First-principles data

intermetallic VMn2Ru3 in No. 123 was studied in r²SCAN, where its elastic stiffness constant C11 equals 369 GPa, its elastic stiffness constant C12 equals 170 GPa, its elastic stiffness constant C13 equals 149 GPa, its elastic stiffness constant C33 equals 314 GPa, its elastic stiffness constant C44 equals 121 GPa and its elastic stiffness constant C66 equals 138 GPa.
Within r2SCAN+rVV10, Eu2PBr in No. 166 is found to have an elastic stiffness constant C11 of 78.2 GPa, an elastic stiffness constant C12 of 18.0 GPa, an elastic stiffness constant C13 of 23.9 GPa, an elastic stiffness constant C33 of 55.9 GPa, an elastic stiffness constant C44 of 32.7 GPa and an elastic stiffness constant C14 of 11.1 GPa.
strontium hafnium oxide (SrHf15O31) in No. 1 was studied in r²SCAN, where its elastic stiffness constant C11 equals 295 GPa, its elastic stiffness constant C12 equals 138 GPa, its elastic stiffness constant C13 equals 160 GPa, its elastic stiffness constant C22 equals 260 GPa, its elastic stiffness constant C23 equals 155 GPa and its elastic stiffness constant C33 equals 360 GPa.
MgZr4S8 in C2/m was studied in r²SCAN, where its elastic stiffness constant C44 equals 20.6 GPa, its elastic stiffness constant C55 equals 19.8 GPa, its elastic stiffness constant C66 equals 49.7 GPa, its elastic stiffness constant C15 equals 5.0 GPa, its elastic stiffness constant C25 equals -5.3 GPa and its elastic stiffness constant C35 equals 1.7 GPa.
Within r²SCAN, intermetallic Sr3PdZn in No. 11 is found to have an elastic stiffness constant C46 of -2.5 GPa.
Within r²SCAN, calcium yttrium gallium germanide (CaYGaGe) in No. 38 is found to have an elastic stiffness constant C44 of 39.1 GPa, an elastic stiffness constant C55 of 43.0 GPa and an elastic stiffness constant C66 of 62.9 GPa.
strontium tin oxide (Sr9Sn3O2) in No. 164 was studied in r²SCAN, where its elastic stiffness constant C11 equals 83.7 GPa, its elastic stiffness constant C12 equals 17.0 GPa, its elastic stiffness constant C13 equals 15.1 GPa, its elastic stiffness constant C33 equals 84.6 GPa, its elastic stiffness constant C44 equals 30.6 GPa and its elastic stiffness constant C14 equals -2.9 GPa.
Within r2SCAN+U+rVV10, cesium titanium chloride (CsTi2Cl7) in No. 11 is found to have an elastic stiffness constant C44 of 8.9 GPa, an elastic stiffness constant C55 of 7.4 GPa, an elastic stiffness constant C66 of 8.4 GPa, an elastic stiffness constant C15 of 1.5 GPa, an elastic stiffness constant C25 of -0.5 GPa and an elastic stiffness constant C35 of 0.5 GPa.
Within r²SCAN, intermetallic BaSrSn3 in No. 63 is found to have an elastic stiffness constant C44 of 6.9 GPa, an elastic stiffness constant C55 of 27.5 GPa and an elastic stiffness constant C66 of 13.5 GPa.
Within r²SCAN, intermetallic Fe4Ni7Rh in No. 2 is found to have an elastic stiffness constant C24 of -36.5 GPa, an elastic stiffness constant C25 of 2.5 GPa, an elastic stiffness constant C26 of 0.1 GPa, an elastic stiffness constant C34 of 10.5 GPa, an elastic stiffness constant C35 of 9.4 GPa and an elastic stiffness constant C36 of -9.6 GPa.
Within r²SCAN, intermetallic Ti3Fe2Ga3 in No. 189 is found to have an elastic stiffness constant C11 of 216 GPa, an elastic stiffness constant C12 of 88.8 GPa, an elastic stiffness constant C13 of 71.4 GPa, an elastic stiffness constant C33 of 172 GPa and an elastic stiffness constant C44 of 86.7 GPa.
Within r²SCAN, intermetallic MgTi2Pt4Zn in No. 166 (remark: elastically unstable) is found to have an elastic stiffness constant C11 of 254 GPa, an elastic stiffness constant C12 of 176 GPa, an elastic stiffness constant C13 of 130 GPa, an elastic stiffness constant C33 of 286 GPa, an elastic stiffness constant C44 of 10.5 GPa and an elastic stiffness constant C14 of -24.2 GPa.
intermetallic Ni7Pt3 in No. 25 was studied in r²SCAN, where its elastic stiffness constant C44 equals 134 GPa, its elastic stiffness constant C55 equals 77.3 GPa and its elastic stiffness constant C66 equals 138 GPa.
Within r²SCAN, AgCrTeO6 in No. 9 is found to have an elastic stiffness constant C11 of 272 GPa, an elastic stiffness constant C12 of 117 GPa, an elastic stiffness constant C13 of 56.0 GPa, an elastic stiffness constant C22 of 242 GPa, an elastic stiffness constant C23 of 48.9 GPa and an elastic stiffness constant C33 of 111 GPa.
Within r2SCAN+rVV10, GaPSe2S2 in No. 5 is found to have an elastic stiffness constant C46 of -1.5 GPa.
Within r²SCAN, intermetallic Hf2PtCu in No. 11 is found to have an elastic stiffness constant C44 of 89.9 GPa, an elastic stiffness constant C55 of 38.3 GPa, an elastic stiffness constant C66 of 95.4 GPa, an elastic stiffness constant C15 of 40.6 GPa, an elastic stiffness constant C25 of -9.0 GPa and an elastic stiffness constant C35 of -11.3 GPa.
C14H20CuN4O12Zn in P-1 was studied in r2SCAN+rVV10, where its elastic stiffness constant C24 equals 1.6 GPa, its elastic stiffness constant C25 equals 3.4 GPa, its elastic stiffness constant C26 equals 8.5 GPa, its elastic stiffness constant C34 equals -5.6 GPa, its elastic stiffness constant C35 equals 6.7 GPa and its elastic stiffness constant C36 equals -1.9 GPa.
Within r²SCAN, intermetallic ScHf3Mn8 in No. 8 is found to have an elastic stiffness constant C11 of 167 GPa, an elastic stiffness constant C12 of 25.7 GPa, an elastic stiffness constant C13 of 21.6 GPa, an elastic stiffness constant C22 of 225 GPa, an elastic stiffness constant C23 of 19.6 GPa and an elastic stiffness constant C33 of 188 GPa.
Within r²SCAN, yttrium cobalt ruthenium silicide (YCoRuSi2) in No. 119 is found to have an elastic stiffness constant C11 of 291 GPa, an elastic stiffness constant C12 of 115 GPa, an elastic stiffness constant C13 of 93.6 GPa, an elastic stiffness constant C33 of 251 GPa, an elastic stiffness constant C44 of 100 GPa and an elastic stiffness constant C66 of 128 GPa.
Within r²SCAN, intermetallic Sr2IrZn3Ga4 in No. 115 is found to have an elastic stiffness constant C11 of 119 GPa, an elastic stiffness constant C12 of 25.3 GPa, an elastic stiffness constant C13 of 56.3 GPa, an elastic stiffness constant C33 of 111 GPa, an elastic stiffness constant C44 of 38.4 GPa and an elastic stiffness constant C66 of 27.3 GPa.
silver palladium fluoride (Ag2PdF4) in No. 14 was studied in r²SCAN, where its elastic stiffness constant C46 equals 4.1 GPa.
YPt3Zn2 in P63/mmc was studied in r²SCAN, where its elastic stiffness constant C11 equals 229 GPa, its elastic stiffness constant C12 equals 148 GPa, its elastic stiffness constant C13 equals 104 GPa, its elastic stiffness constant C33 equals 188 GPa and its elastic stiffness constant C44 equals 44.8 GPa.
barium zinc silicide (Ba3Zn4Si2) in No. 12 was studied in r²SCAN, where its elastic stiffness constant C46 equals -2.7 GPa.
Within r²SCAN, GdPS in No. 62 is found to have an elastic stiffness constant C44 of 43.4 GPa, an elastic stiffness constant C55 of 43.4 GPa and an elastic stiffness constant C66 of 47.6 GPa.
Within r²SCAN, titanium nickel germanide (Ti4Ni4Ge7) in No. 139 is found to have an elastic stiffness constant C11 of 293 GPa, an elastic stiffness constant C12 of 103 GPa, an elastic stiffness constant C13 of 90.4 GPa, an elastic stiffness constant C33 of 285 GPa, an elastic stiffness constant C44 of 75.2 GPa and an elastic stiffness constant C66 of 89.0 GPa.
Within r²SCAN, Ti4AuGaC2 in P-6m2 is found to have an elastic stiffness constant C11 of 304 GPa, an elastic stiffness constant C12 of 95.8 GPa, an elastic stiffness constant C13 of 84.1 GPa, an elastic stiffness constant C33 of 302 GPa and an elastic stiffness constant C44 of 71.2 GPa.
Within r²SCAN, Y5SeS4 in No. 12 is found to have an elastic stiffness constant C46 of -29.3 GPa.
Within r²SCAN, intermetallic YPt2Zn4 in No. 136 is found to have an elastic stiffness constant C11 of 144 GPa, an elastic stiffness constant C12 of 102 GPa, an elastic stiffness constant C13 of 108 GPa, an elastic stiffness constant C33 of 193 GPa, an elastic stiffness constant C44 of 27.9 GPa and an elastic stiffness constant C66 of 45.2 GPa.
Within r²SCAN, scandium hafnium arsenide (ScHfAs2) in No. 141 is found to have an elastic stiffness constant C11 of 272 GPa, an elastic stiffness constant C12 of 35.7 GPa, an elastic stiffness constant C13 of 35.8 GPa, an elastic stiffness constant C33 of 258 GPa, an elastic stiffness constant C44 of 49.9 GPa and an elastic stiffness constant C66 of 52.6 GPa.
La4ZnSn8 in Pmm2 was studied in r²SCAN, where its elastic stiffness constant C11 equals 108 GPa, its elastic stiffness constant C12 equals 44.3 GPa, its elastic stiffness constant C13 equals 37.3 GPa, its elastic stiffness constant C22 equals 90.4 GPa, its elastic stiffness constant C23 equals 41.1 GPa and its elastic stiffness constant C33 equals 70.3 GPa.
ytterbium ruthenium antimonide (Yb4Ru7Sb6) in No. 229 was studied in r²SCAN, where its elastic stiffness constant C11 equals 250 GPa, its elastic stiffness constant C12 equals 78.3 GPa and its elastic stiffness constant C44 equals 79.8 GPa.
CrTi3Sb2(PO4)6 in No. 1 was studied in r2SCAN+U, where its elastic stiffness constant C11 equals 103 GPa, its elastic stiffness constant C12 equals 1.7 GPa, its elastic stiffness constant C13 equals 28.8 GPa, its elastic stiffness constant C22 equals 106 GPa, its elastic stiffness constant C23 equals 28.8 GPa and its elastic stiffness constant C33 equals 116 GPa.